r2SCAN with HSE06 band edges run on Bi10Mo3O24 (C2), Cl on the O site (Cl_O), growth environment most conducive to this defect, lattice site 4c (0.18, 0.14, 0.84) (remark: further charges may be stable) finished: formation energy with Fermi level at valence band top (charge +1) = -0.61 eV, formation energy with Fermi level at valence band top (charge 0) = 1.92 eV
r2SCAN+rVV10 with HSE06 band edges run on Te2SO7 (Pmn21), Ta on the Te site (Ta_Te), at the defect's most favorable μ limit (remark: further charges may be stable; The perfect crystal gains by a distortion that a defect or a carrier set off in another calculation, so it is probably unstable at 0 K, and these numbers are for the undistorted form) finished: formation energy with Fermi level at valence band top (charge +1) = -1.75 eV
r2SCAN with HSE06 band edges run on cobalt diphosphide (CoP2) (P21/c), O on the P site (O_P), 4e site at (0.34, 0.63, 0.13), most favorable growth conditions for the defect finished: formation energy with Fermi level at valence band top (charge +1) = 1.49 eV, formation energy with Fermi level at valence band top (charge 0) = 2.02 eV
r2SCAN with HSE06 band edges run on CuInSeS (Cc), vacant In site (Va_In), at the defect's most favorable μ limit (remark: further charges may be stable) finished: formation energy with Fermi level at valence band top (charge +1) = 2.24 eV, formation energy with Fermi level at valence band top (charge -1) = 2.75 eV, formation energy with Fermi level at valence band top (charge -2) = 3.41 eV, formation energy with Fermi level at valence band top (charge -3) = 4.05 eV
r2SCAN with HSE06 band edges run on AgCuHgSiSe4 (I-4), P on the Si site (P_Si), at the defect's most favorable μ limit finished: formation energy with Fermi level at valence band top (charge +1) = 0.54 eV, formation energy with Fermi level at valence band top (charge 0) = 1.38 eV
r2SCAN with HSE06 band edges run on orthorhombic calcium titanium trioxide, La on the Ca site (La_Ca), at the defect's most favorable μ limit (remark: further charges may be stable; By its imaginary polar vibration the perfect crystal would distort at 0 K, and these numbers are for the undistorted form) finished: formation energy with Fermi level at valence band top (charge +1) = -3.72 eV, formation energy with Fermi level at valence band top (charge 0) = 0.20 eV
r2SCAN with HSE06 band edges run on Ag2MgSnS4 (I-4), Sr on the Ag site (Sr_Ag), growth environment most conducive to this defect, lattice site 2c (0, 0.5, 0.25) finished: formation energy with Fermi level at valence band top (charge +1) = -0.05 eV, formation energy with Fermi level at valence band top (charge 0) = 1.83 eV
r2SCAN with HSE06 band edges run on hexagonal diamond Si (P63/mmc), N on Si's site, in the growth that favours it most finished: formation energy with Fermi level at valence band top (charge +1) = 3.46 eV, formation energy with Fermi level at valence band top (charge 0) = 3.86 eV, formation energy with Fermi level at valence band top (charge -1) = 4.32 eV
r2SCAN with HSE06 band edges run on alpha-gallium sesquioxide (R-3c), Cl on the O site (Cl_O), at the defect's most favorable μ limit (remark: further charges may be stable) finished: formation energy with Fermi level at valence band top (charge 0) = 4.03 eV
r2SCAN+rVV10 with HSE06 band edges run on 1T-titanium disulphide, Si on the Ti site (Si_Ti), at the defect's most favorable μ limit finished: formation energy with Fermi level at valence band top (charge +2) = 1.30 eV, formation energy with Fermi level at valence band top (charge +1) = 1.54 eV, formation energy with Fermi level at valence band top (charge 0) = 0.81 eV, formation energy with Fermi level at valence band top (charge -1) = 1.49 eV, formation energy with Fermi level at valence band top (charge -2) = 2.06 eV
r2SCAN with HSE06 band edges run on CuInW2O8 (C2/c), interstitial O, in the growth that favours it most (remark: further charges may be stable) finished: formation energy with Fermi level at valence band top (charge 0) = 3.42 eV, formation energy with Fermi level at valence band top (charge -2) = 4.02 eV
r2SCAN with HSE06 band edges run on Cu2ZnIn2S5 (Cm), vacant S site (Va_S), Wyckoff 2a (0.5, 0, 0.77), at the chemical potential limit that most favors the defect (remark: further charges may be stable) finished: formation energy with Fermi level at valence band top (charge +2) = 1.17 eV, formation energy with Fermi level at valence band top (charge 0) = 1.35 eV
r2SCAN with HSE06 band edges run on β-trisilicon tetranitride, Pt on the Si site (Pt_Si), at the defect's most favorable μ limit finished: formation energy with Fermi level at valence band top (charge -4) = 21.40 eV
r2SCAN with HSE06 band edges run on YAg2GaS4 (P1), Ga-on-Y antisite (Ga_Y), Wyckoff 1a (0.86, 0.08, 0.44), at the chemical potential limit that most favors the defect finished: formation energy with Fermi level at valence band top (charge 0) = 0.53 eV, formation energy with Fermi level at valence band top (charge -1) = 2.69 eV, formation energy with Fermi level at valence band top (charge -2) = 4.71 eV
r2SCAN with HSE06 band edges run on chalcopyrite zinc silicon diphosphide (I-42d), Zn-on-Si antisite (Zn_Si), at the defect's most favorable μ limit finished: formation energy with Fermi level at valence band top (charge 0) = 2.06 eV, formation energy with Fermi level at valence band top (charge -1) = 2.25 eV, formation energy with Fermi level at valence band top (charge -2) = 2.87 eV
r2SCAN with HSE06 band edges run on scheelite-type strontium molybdate(VI), vacant O site (Va_O), at the defect's most favorable μ limit (remark: further charges may be stable) finished: formation energy with Fermi level at valence band top (charge +2) = -4.00 eV, formation energy with Fermi level at valence band top (charge +1) = -1.65 eV, formation energy with Fermi level at valence band top (charge 0) = 1.91 eV
r2SCAN with HSE06 band edges run on magnesium orthotellurate (Mg3TeO6) (R3), Li on the Mg site (Li_Mg), Wyckoff 3a (0, 0, 0.49), at the chemical potential limit that most favors the defect (remark: further charges may be stable) finished: formation energy with Fermi level at valence band top (charge 0) = 1.54 eV, formation energy with Fermi level at valence band top (charge -1) = 3.35 eV
r2SCAN with HSE06 band edges run on Zn2OS (I-42d), H in an interstitial position (H_i), at the defect's most favorable μ limit finished: formation energy with Fermi level at valence band top (charge +1) = -0.45 eV, formation energy with Fermi level at valence band top (charge -1) = 4.60 eV
r2SCAN with HSE06 band edges run on RhSbS3 (Pnma), Te on Sb's site, in the growth that favours it most (remark: further charges may be stable) finished: formation energy with Fermi level at valence band top (charge +1) = 0.24 eV, formation energy with Fermi level at valence band top (charge 0) = 0.94 eV, formation energy with Fermi level at valence band top (charge -1) = 1.59 eV
r2SCAN+rVV10 with HSE06 band edges run on YMgAlSe4 (Imma), N on the Se site (N_Se), Wyck. 8h, x/a = 0, y/b = 0.01, z/c = 0.75, allowed chemical potentials that minimize the defect's E_f (remark: further charges may be stable) finished: formation energy with Fermi level at valence band top (charge 0) = 3.04 eV, formation energy with Fermi level at valence band top (charge -1) = 3.45 eV
r2SCAN with HSE06 band edges run on Ba3Sc(CO3)F7 (Cmcm), F vacancy, site 16h at 0.12 0.24 0.5, in the growth that favours it most finished: formation energy with Fermi level at valence band top (charge +1) = -3.11 eV, formation energy with Fermi level at valence band top (charge 0) = 2.67 eV, formation energy with Fermi level at valence band top (charge -1) = 9.19 eV
r2SCAN with HSE06 band edges run on aluminum orthotantalate (AlTaO4) (C2/m), Mg on the Al site (Mg_Al), at the defect's most favorable μ limit finished: formation energy with Fermi level at valence band top (charge +1) = 2.11 eV, formation energy with Fermi level at valence band top (charge 0) = 2.21 eV, formation energy with Fermi level at valence band top (charge -1) = 3.44 eV
r2SCAN with HSE06 band edges run on Ba2Bi2O7 (Imma), Sn on the Bi site (Sn_Bi), 4d (0.25, 0.25, 0.75), μ_i fixed by equilibrium with the decomposition products finished: formation energy with Fermi level at valence band top (charge -1) = 2.31 eV
r2SCAN+rVV10 with HSE06 band edges run on C20H4F10O6 (P21/c), H vacancy, site 4e at 0.15 0.67 0.42, in the growth that favours it most finished: formation energy with Fermi level at valence band top (charge +1) = -0.10 eV, formation energy with Fermi level at valence band top (charge 0) = 0.70 eV, formation energy with Fermi level at valence band top (charge -1) = 4.53 eV
r2SCAN with HSE06 band edges run on half-Heusler NbRuSb (F-43m), Sn on Sb's site, in the growth that favours it most finished: formation energy with Fermi level at valence band top (charge 0) = 0.70 eV, formation energy with Fermi level at valence band top (charge -1) = 0.71 eV
r2SCAN+rVV10 with HSE06 band edges run on ZnInGeAs3 (Cm), Li on the Zn site (Li_Zn), at the defect's most favorable μ limit finished: formation energy with Fermi level at valence band top (charge 0) = 0.68 eV, formation energy with Fermi level at valence band top (charge -1) = 0.72 eV
r2SCAN+rVV10 with HSE06 band edges run on GeAsS (Pnna), Br on the S site (Br_S), at the defect's most favorable μ limit (remark: further charges may be stable) finished: formation energy with Fermi level at valence band top (charge +1) = -0.15 eV, formation energy with Fermi level at valence band top (charge 0) = 1.54 eV, formation energy with Fermi level at valence band top (charge -1) = 3.17 eV
r2SCAN+rVV10 with HSE06 band edges run on Ag2In2Se3S (C2), In-on-Ag antisite (In_Ag), at the defect's most favorable μ limit (remark: further charges may be stable) finished: formation energy with Fermi level at valence band top (charge +2) = -0.51 eV, formation energy with Fermi level at valence band top (charge +1) = 0.61 eV, formation energy with Fermi level at valence band top (charge 0) = 1.76 eV
r2SCAN+rVV10 with HSE06 band edges run on Cd4Te2SeS (I-42m), In on Cd's site, in the growth that favours it most finished: formation energy with Fermi level at valence band top (charge +1) = -0.94 eV, formation energy with Fermi level at valence band top (charge 0) = 0.43 eV, formation energy with Fermi level at valence band top (charge -1) = 2.50 eV
r2SCAN+rVV10 with HSE06 band edges run on MgHg3S4 (P-43m), vacant S site (Va_S), at the defect's most favorable μ limit finished: formation energy with Fermi level at valence band top (charge +2) = -0.46 eV, formation energy with Fermi level at valence band top (charge 0) = 1.39 eV, formation energy with Fermi level at valence band top (charge -1) = 3.17 eV, formation energy with Fermi level at valence band top (charge -2) = 4.70 eV
r2SCAN with HSE06 band edges run on wurtzite zinc monoselenide (P63mc), vacant Se site (Va_Se), at the defect's most favorable μ limit finished: formation energy with Fermi level at valence band top (charge +2) = -0.42 eV, formation energy with Fermi level at valence band top (charge 0) = 2.24 eV
r2SCAN with HSE06 band edges run on strontium tin oxide (SrSnO3) (Cmcm), H in an interstitial position (H_i), at the defect's most favorable μ limit finished: formation energy with Fermi level at valence band top (charge +1) = -2.25 eV, formation energy with Fermi level at valence band top (charge 0) = 1.85 eV